With DFT-r2SCAN, we obtain for AlZn₄Ba₂Ge₃ (P4̄m2, tetragonal) a cell volume (10 atoms) of 216.2 Å³.
With r2SCAN+SOC, we obtain for Ti₅HfN₆ (P6̄m2, hexagonal) a cell volume (Z = 1) of 118.2 Å³ and a volume per atom of 9.850 Å³.
With DFT-r2SCAN, we obtain for Sn₂Cu₂Ba (C2/m, monoclinic) a cell volume of 244.7 Å³ and a number of atoms in the cell of 10.
Calculations on NiCoTi₂Ge₂ (Pmc2₁, orthorhombic) with mBEEF yield a cell volume of 160.9 Å³, a number of atoms in the cell of 12 and a volume per atom of 13.41 Å³.
Calculations on PdNiGeSi (Pmn21) with DFT-PBE yield a cell volume (Z = 2) of 115.8 Å³ and a volume per atom of 14.47 Å³.
Calculations on PtIr₂Mg₅ (I4₁/amd, tetragonal) with DFT-r2SCAN yield a cell volume of 507.5 Å³ and a number of atoms in the cell of 32.
With DFT-r2SCAN, we obtain for Ti6Rh7Ga16 (Fm-3m) a cell volume (116 atoms) of 1759 Å³ and a volume per atom of 15.16 Å³.
Calculations on NbWCSi (R3m, rhombohedral) with DFT-PBEsol yield a cell volume (hexagonal axes, 12 atoms) of 160.5 Å³.